First-principles data

* Rb2AsF5 (space group Cmcm, No. 63): r²SCAN average electron effective mass 1.50 m₀
* C14H12Br4 (space group P-1, No. 2), under 1 GPa: DFT-LDA average electron effective mass 1.02 m₀
* KCdSbCl6 (space group P312, No. 149): optPBE-vdW (remark: doubtful) average electron effective mass 1.13 m₀
* C2H6Hg (space group P2_1/c, No. 14), under 2 GPa: HSE06+D3 (remark: doubtful) average electron effective mass 1.05 m₀